{"formula": "KBiBeF₆", "sg": "P2₁/m", "xc": "r2SCAN", "energy above hull (E_hull) [meV per atom]": 0.0, "atomisation energy per atom [eV/atom]": 4.40, "ρ [g/cm^3]": 4.94, "formation enthalpy with spin-orbit coupling [eV/atom]": -2.978}
{"formula": "silver metasilicate (Ag₂SiO₃)", "sg": "P2₁2₁2₁", "xc": "HSE06", "theoretical smallest valence-to-conduction band separation at the same k-point [eV]": 2.02, "theoretical electronic band gap Eg with SOC included [eV]": 2.00}
{"formula": "open-framework silicon (Si24)", "xc": "r2SCAN", "max. phonon frequency [cm-1]": 529, "⟨ωph⟩ [cm-1]": 333, "Debye temperature from the mean phonon frequency [K]": 640, "largest frequency gap in the phonon band structure [cm-1]": 0, "zero-point vibrational energy (ZPVE) [meV per atom]": 62.0, "isochoric specific heat capacity (298 K) [J g⁻¹ K⁻¹]": 0.704, "expt.": "Si (Fd-3m): Debye temperature = 640 K (bulk value)"}
{"formula": "amorphous Zr84La16 oxide", "xc": "r2SCAN", "remark": "a learned potential made the glass", "ε(0)": 22.890}
{"formula": "Na₂NiHfO₄", "sg": "P2/m", "xc": "r2SCAN+U", "shortest Hf–O distance [Å]": 2.07, "shortest Ni–O distance [Å]": 2.13, "shortest Na–O distance [Å]": 2.33}
{"formula": "CaV2Ir2", "sg": "I4/mmm", "xc": "r2SCAN", "theoretical bandgap energy [eV]": 0.0}
{"formula": "indium phosphide (InP)", "case": "Be at the In position", "xc": "HSE06", "(-/0) thermodynamic transition level above the valence band edge [eV]": 0.04, "(-/0) thermodynamic transition level below the conduction band edge [eV]": 1.37, "expt.": "InP (F-43m): defect level above the valence band = 41 meV (for Be, shallow acceptor), defect level above the valence band = 0.041 eV (for Be, acceptor)"}
{"formula": "La₃Cu₃Bi₄", "sg": "I4̄3d", "case": "vanadium at the Cu position", "xc": "r2SCAN+rVV10 with HSE06 band edges", "remark": "further charges may be stable", "(-/0) thermodynamic transition level above the valence band edge [eV]": 0.17, "(-/0) thermodynamic transition level below the conduction band edge [eV]": 0.37}
{"formula": "Rb₅CuO₂Te", "sg": "P4/mmm", "case": "300 K", "xc": "r2SCAN+rVV10", "κ_lat [W/(m·K)]": 1.1, "lattice contribution to thermal conductivity in the isotopically pure limit [W/(m·K)]": 1.1, "lattice thermal conductivity of a polycrystal with 100 nm grains [W/(m·K)]": 0.81, "lattice thermal diffusivity [mm²/s]": 0.87, "isochoric heat capacity per unit volume [MJ/(m³ K)]": 1.21, "Cv-weighted anharmonic phonon linewidth as % of frequency": 5.3}
{"formula": "Hf₂GaC", "sg": "R3̄m", "case": "[112̄0] axis strained uniaxially by -1.5%", "xc": "PBEsol", "lowest zone-center optical phonon frequency (negative if imaginary) [cm-1]": 116.5}
{"formula": "C12H8Br2CuN2O5", "sg": "P-1", "xc": "r2SCAN+rVV10", "energy above hull (E_hull) [meV per atom]": 265, "atomisation energy per atom [eV/atom]": 5.06, "ρ [g/cm^3]": 2.41}
{"formula": "Ba₂PdO₃", "sg": "Immm", "xc": "r2SCAN + SOC", "remark": "The undoped crystal's own electrons and holes change the coefficient by 10 μV/K or more up to 10¹⁸ per cm³ at 300 K, up to 10²⁰ at 600 K and up to 10²⁰ at 900 K, and the second set's often at heavier doping and lower temperature too. Those values, of which some even have their sign reversed, hang on the gap, and on giving electrons and holes the same relaxation time. r2SCAN usually makes a gap too narrow. HSE06 gives these bands a gap of 1.70 eV", "intrinsic Seebeck coefficient along the a axis at 300 K [uV/K]": 451, "intrinsic Seebeck coefficient along the a axis at 600 K [uV/K]": 267, "intrinsic Seebeck coefficient along the a axis at 900 K [uV/K]": 204, "intrinsic b-axis thermopower at 300 K [uV/K]": -445, "intrinsic b-axis thermopower at 600 K [uV/K]": -291, "intrinsic b-axis thermopower at 900 K [uV/K]": -232}